We ran PBEsol+DMFT on Nb3Rh in Pm-3n and found that its Sommerfeld coefficient γ is 9.048 mJ/(mol K²).
When FH2O2Rb in P-421m is calculated with r2SCAN, the 50 K vibrational entropy is 22.2 J/(mol K), the 100 K vibrational entropy is 56.4 J/(mol K), the 200 K vibrational entropy is 106.2 J/(mol K), the 298 K vibrational entropy is 141.0 J/(mol K), the 600 K vibrational entropy is 212.4 J/(mol K) and the 1000 K vibrational entropy is 274.2 J/(mol K).
We ran PBEsol+DMFT on NV in I4/mmm and found that its Sommerfeld coefficient γ is 6.004 mJ/(mol K²). As measured, NV (B1, Fm-3m) has a Sommerfeld coefficient of 8.6 mJ/(mol K²) (low-temperature specific heat).
When K2As2P in Fmmm is calculated with r2SCAN+rVV10, harmonic, the r2SCAN first phonon gap ω_top/ω_bottom (no gap = 1) is 1.16, the zero-point energy E_ZP from r2SCAN phonons is 27.4 meV atom⁻¹ and the harmonic vibrational entropy at 298 K from r2SCAN is 196.0 J/(mol K).
We ran r2SCAN on AgO14P4Ru2 in P-1 and found that its 50 K vibrational entropy is 40 J/(mol K), its 100 K vibrational entropy is 105 J/(mol K), its 200 K vibrational entropy is 239 J/(mol K), its 298 K vibrational entropy is 359 J/(mol K), its 600 K vibrational entropy is 638 J/(mol K) and its 1000 K vibrational entropy is 882 J/(mol K).
We ran r2SCAN, harmonic, at constant volume on Ti7Rh in Im-3m and found that its harmonic heat capacity C_V at 298 K (r2SCAN) is 188.0 J/(mol K).
When Si2VZr2 in P4/mbm is calculated with PBEsol+DMFT, the Sommerfeld coefficient γ is 8.340 mJ/(mol K²).
When GeNi in P4/nmm is calculated with r2SCAN, harmonic, the r2SCAN first phonon gap ω_top/ω_bottom (no gap = 1) is 1, the zero-point energy E_ZP from r2SCAN phonons is 31.6 meV atom⁻¹ and the harmonic vibrational entropy at 298 K from r2SCAN is 64.4 J/(mol K).
We ran r2SCAN on C3MoWY2 in Cm and found that its energy above the ground-state hull is 27 meV atom⁻¹, its atomisation energy per atom is 6.79 eV atom⁻¹, its DOS at E_F is 0.38 per eV per atom, its bare electronic specific heat coefficient γ is 6.23 mJ/(mol K²), its mass per unit volume is 7.87 g cm⁻³ and its formation energy per atom including spin-orbit coupling is -0.403 eV atom⁻¹.
When Si6Ti2W in C222 is calculated with PBEsol+DMFT, the Sommerfeld coefficient γ is 6.183 mJ/(mol K²).
We ran PBEsol+DMFT on GaNb4O8 in F-43m and found that its Sommerfeld coefficient γ is 12.75 mJ/(mol K²).
We ran r2SCAN on Co6PtRh in P-6m2 and found that its energy above the ground-state hull is 17 meV atom⁻¹, its atomisation energy per atom is 4.98 eV atom⁻¹, its DOS at E_F is 0.81 per eV per atom, its bare electronic specific heat coefficient γ is 15.28 mJ/(mol K²), its mass per unit volume is 11.44 g cm⁻³ and its formation energy per atom including spin-orbit coupling is -0.048 eV atom⁻¹.
When Y5Ga2Pb13 in Pm (element: Y) is calculated with a learned potential, harmonic, on a structure that the potential relaxed and DFT didn't, the ω_upper/ω_lower of the lowest phonon gap (MLIP, 1 if none) is 1, the zero-point energy from a machine-learned potential is 14.2 meV atom⁻¹, the vibrational entropy at 298 K from a machine-learning potential is 1048 J/(mol K), the Y-projected average phonon frequency ⟨ω⟩ (ML potential) is 92 cm⁻¹ and the one-dimensional root-mean-square displacement of yttrium at 298 K (MLIP) is 0.148 angstrom.
We ran r2SCAN on Cu3Ni2Sr in Cmcm and found that its energy above the ground-state hull is 27 meV atom⁻¹, its atomisation energy per atom is 3.81 eV atom⁻¹, its DOS at E_F is 0.69 per eV per atom, its bare electronic specific heat coefficient γ is 9.78 mJ/(mol K²) and its mass per unit volume is 6.97 g cm⁻³.
We ran PBEsol+DMFT on ordered Hf0.5Zr0.5VSe4 in P2/m (under an applied pressure of 4 GPa) and found that its Sommerfeld coefficient γ is 22.242 mJ/(mol K²).
When La3Ga2Ge4 in C2/m is calculated with r2SCAN, the energy above the ground-state hull is 31 meV atom⁻¹, the atomisation energy per atom is 4.46 eV atom⁻¹, the DOS at E_F is 0.38 per eV per atom, the bare electronic specific heat coefficient γ is 8.01 mJ/(mol K²) and the mass per unit volume is 6.55 g cm⁻³.
When La6AuS5 in C2/m is calculated with r2SCAN+rVV10, the energy above the ground-state hull is 29 meV atom⁻¹, the atomisation energy per atom is 5.89 eV atom⁻¹, the DOS at E_F is 0.54 per eV per atom, the bare electronic specific heat coefficient γ is 15.2 mJ/(mol K²), the mass per unit volume is 6.33 g cm⁻³ and the formation energy per atom including spin-orbit coupling is -2.180 eV atom⁻¹.
We ran r2SCAN on PV in P-6m2 and found that its isotropically averaged linear thermal expansion coefficient (TEC) at 300 K is 7.337 ppm/K, its heat-capacity-weighted average of the mode Grüneisen parameters at 300 K is 1.435, its heat capacity C_p at 300 K is 42.58 J/(mol K) and its S_298.15 is 38.00 J/(mol K).
When Cr2FeS4 in C2/m is calculated with PBEsol+DMFT, the Sommerfeld coefficient γ is 20.321 mJ/(mol K²).
We ran PBEsol+DMFT on the (11-20) surface plane of AgCu2Ni in R-3m (slab thickness = 5.2 Å) and found that its Sommerfeld coefficient γ is 14.136 mJ/(mol K²).
When La2GeSi3 in Imm2 is calculated with r2SCAN, the energy above the ground-state hull is 15 meV atom⁻¹, the atomisation energy per atom is 5.00 eV atom⁻¹, the DOS at E_F is 0.47 per eV per atom, the bare electronic specific heat coefficient γ is 6.66 mJ/(mol K²) and the mass per unit volume is 5.38 g cm⁻³.
We ran r2SCAN on CaCuSn in P-6m2 and found that its energy above the ground-state hull is 29 meV atom⁻¹, its atomisation energy per atom is 3.55 eV atom⁻¹, its DOS at E_F is 0.26 per eV per atom, its bare electronic specific heat coefficient γ is 1.86 mJ/(mol K²), its mass per unit volume is 5.43 g cm⁻³ and its formation energy per atom including spin-orbit coupling is -0.472 eV atom⁻¹.
When AlC4Ti6 in Cmcm is calculated with r2SCAN, the energy above the ground-state hull is 54 meV atom⁻¹, the atomisation energy per atom is 6.49 eV atom⁻¹, the DOS at E_F is 0.41 per eV per atom, the bare electronic specific heat coefficient γ is 10.6 mJ/(mol K²) and the mass per unit volume is 4.53 g cm⁻³.
When BaFTe in C2/m is calculated with r2SCAN+rVV10, the 50 K vibrational entropy is 21.0 J/(mol K), the 100 K vibrational entropy is 51.6 J/(mol K), the 200 K vibrational entropy is 95.1 J/(mol K), the 298 K vibrational entropy is 123.3 J/(mol K), the 600 K vibrational entropy is 174.6 J/(mol K) and the 1000 K vibrational entropy is 212.4 J/(mol K).